Formula  Space group  Functional  Result
Mg$_{7}$Sn intermetallic  Fm$\bar{3}$m  PBEsol+D3  unit cell volume 697.1 Å³; number of atoms in the cell 32; volume per atom 21.78 Å³
LaAu$_{2}$In intermetallic  P6$_{3}$/mmc  PBEsol  unit cell volume 184.4 Å³; number of formula units Z 2
γ-GaSe  R3m  r²SCAN+rVV10  unit cell volume (hexagonal axes, Z = 6) 294.2 Å³
La$_{3}$Zn$_{2}$Sn$_{2}$ intermetallic  Immm  PBEsol  unit cell volume (Z = 2) 383.7 Å³
scandium titanium oxide (ScTi$_{3}$O$_{8}$)  P$\bar{1}$  r²SCAN+U  unit cell volume (24 atoms) 288.5 Å³
β-Si3N4  P63/m  PET-OMAD-S (machine-learned potential)  unit cell volume 146.9 Å³; number of atoms in the cell 14
LaBiO2S  P21/m  r²SCAN+D4  unit cell volume 201.1 Å³; number of formula units Z 2
Sc$_{3}$In intermetallic  Pm$\bar{3}$m  vdW-DF-C09  unit cell volume 88.89 Å³; number of atoms in the cell 4
ZrAgGa  P63/mmc  PBEsol  unit cell volume 106.6 Å³; number of formula units Z 2
Sc2CuGa  P4/mmm  SG4  unit cell volume 70.36 Å³; number of formula units Z 1
La$_{2}$IrPdCu intermetallic  P4/nmm  r²SCAN  unit cell volume 232.2 Å³; number of formula units Z 2
cobalt aluminum silicide (Co$_{2}$AlSi$_{2}$)  P$\bar{3}$m1  r²SCAN  unit cell volume (5 atoms) 60.15 Å³
InRh2NiC  P4/mmm  SCAN+rVV10  unit cell volume (5 atoms) 63.58 Å³
hafnium tin fluoride (HfSnF$_{6}$)  R$\bar{3}$  r²SCAN  unit cell volume (hexagonal axes) 489.6 Å³; number of atoms in the cell 24
thallium magnesium gallium fluoride (TlMgGaF$_{6}$)  Imma  r²SCAN  unit cell volume (Z = 4) 526.3 Å³
Bi$_{4}$Te$_{5}$S  Cm  r²SCAN+rVV10  unit cell volume 675.2 Å³; number of formula units Z 2
bismuth titanium oxide (Bi$_{2}$TiO$_{5}$)  Cmc2$_{1}$  PBE  unit cell volume (Z = 4) 522.9 Å³
SiGe  Fmmm  PBEsol  unit cell volume 363.0 Å³; number of formula units Z 8
SnSi2O6  C2  PBEsol  unit cell volume 254.7 Å³; number of atoms in the cell 18
PrZn5  P6/mmm  PBE  unit cell volume 108.4 Å³; number of formula units Z 1
Ga15PN16  Im-3m  r²SCANh  unit cell volume 598.4 Å³; number of atoms in the cell 64; volume per atom 9.350 Å³
WOI2  C2/m  r²SCAN+rVV10  unit cell volume 401.3 Å³; number of atoms in the cell 16; volume per atom 25.08 Å³
CdGaAsSe  R3m  PBEsol  unit cell volume (hexagonal axes, Z = 3) 301.9 Å³; volume per atom 25.16 Å³
AuBiOSe  R3m  PBE  unit cell volume (hexagonal axes, Z = 3) 244.0 Å³